ordered Ga$_{0.5}$Al$_{0.5}$N (C2/m, No. 12) / PET-OMAD-S (machine-learned potential) / E$_{form}$: -0.88 eV per atom